Calculated properties

rev-vdW-DF2 run on Ge4Bi2TaNbO12 in P1, no. 1 (remark: doubtful: the cells may differ in a second way, such as a distortion that only some of them made, so their differences needn't come from the stated change) finished: cell volume = 331.5 Å³, number of formula units Z = 1, volume per atom = 16.58 Å³
SevenNet-l3i5 (machine-learned potential) run on alpha-MgPd3 in I4/mmm, no. 139 finished: cell volume (16 atoms) = 251.9 Å³
LAK run on γ-MoC finished: cell volume (Z = 1) = 21.20 Å³
PET-OMat-S (machine-learned potential) run on BeHgCuSe3 in Imm2, no. 44 finished: cell volume (Z = 2) = 267.4 Å³, volume per atom = 22.28 Å³
DFT-HSE06 run on B3P3N8 in P31c, no. 159 finished: cell volume (28 atoms) = 231.3 Å³
r²SCAN+rVV10 run on LaAs in Pm-3m finished: cell volume = 51.72 Å³, number of atoms in the cell = 2
DFT-PBE run on Cd2Zn3O5 in Imm2 finished: cell volume = 279.0 Å³, number of formula units Z = 2
DFT-PBEsol run on ordered CdS0.5Te0.5 in R3m, no. 160 finished: cell volume (hexagonal axes) = 351.4 Å³, number of atoms in the cell = 12
vdW-DF3-opt2 run on HfBi in Cmcm, no. 63 finished: cell volume = 584.6 Å³, number of atoms in the cell = 24, volume per atom = 24.36 Å³
DFT (LDA) run on OsRh3B8 in Amm2, no. 38 finished: cell volume (24 atoms) = 213.1 Å³, volume per atom = 8.879 Å³
DFT-HSE06 run on Li4Ba4BiSb3 in I4mm, no. 107 finished: cell volume (Z = 2) = 751.0 Å³
DFT-r2SCAN run on KMn3AsTe2 in Immm, no. 71 finished: cell volume = 818.2 Å³, number of atoms in the cell = 28
DFT-PBEsol run on Y4NiGa3 in Imm2 finished: cell volume = 355.8 Å³, number of atoms in the cell = 16, volume per atom = 22.24 Å³
DFT-r2SCAN run on Ag8Sb6O19 in I23, no. 197 finished: cell volume (Z = 2) = 837.5 Å³
MACE-MPA-0 (machine-learned potential) run on Sn2Si3C4Ge in R3m finished: cell volume (hexagonal axes) = 445.7 Å³, number of formula units Z = 3
DFT-r2SCAN run on 3R-Fe2Ga2S5 finished: cell volume (hexagonal axes, 27 atoms) = 526.0 Å³
r²SCAN+rVV10 run on Te6ICl2 in C2/m, no. 12 finished: cell volume = 1277 Å³, number of formula units Z = 4, volume per atom = 35.48 Å³
DFT-r2SCAN run on Cs4Na2Gd2H3F9 in Pm-3m, no. 221 finished: cell volume (40 atoms) = 761.6 Å³
PET-OMat-S (machine-learned potential) run on CuAu in P6/mmm, no. 191 finished: cell volume = 101.7 Å³, number of atoms in the cell = 6
HSE06+D3 run on Li2PtCl6 in R-3 finished: cell volume (hexagonal axes, 27 atoms) = 545.9 Å³
DFT-r2SCAN run on RhH2 in R-3m, no. 166 finished: cell volume (hexagonal axes, 18 atoms) = 124.7 Å³
r²SCAN+rVV10 run on ordered BeGeAs1.5P0.5 in C2, no. 5 finished: cell volume (16 atoms) = 304.6 Å³
DFT-r2SCAN run on ScAuAl in P-62c finished: cell volume = 331.0 Å³, number of formula units Z = 6, volume per atom = 18.39 Å³
DFT-PBEsol run on TaCoNiAl5 in Pmm2 finished: cell volume = 110.0 Å³, number of atoms in the cell = 8, volume per atom = 13.76 Å³
DFT-HSE06 run on LaPt3B in P4mm, no. 99 finished: cell volume = 83.18 Å³, number of atoms in the cell = 5, volume per atom = 16.64 Å³
DFT-r2SCAN run on Zn3Bi2 in Pn-3m finished: cell volume = 272.8 Å³, number of formula units Z = 2, volume per atom = 27.28 Å³
DFT-PBE run on V2CoB6 in P6/mmm, no. 191 finished: cell volume = 68.76 Å³, number of formula units Z = 1
DFT-HSE06 run on ordered CdSe0.4S0.2Te0.4 in Imm2, no. 44 finished: cell volume = 611.8 Å³, number of atoms in the cell = 20
MACE-MPA-0 (machine-learned potential) run on RuAl7 in P2/m finished: cell volume (8 atoms) = 123.1 Å³
rVV10 run on C15H15N3O2 in P-1 finished: cell volume (Z = 2) = 634.0 Å³
DFT (LDA) run on Co4HfZrSi4 in Cmmm finished: cell volume (20 atoms) = 256.2 Å³
DFT (LDA) run on CaFeIrGe2 in I-4m2, no. 119 finished: cell volume = 164.1 Å³, number of formula units Z = 2, volume per atom = 16.41 Å³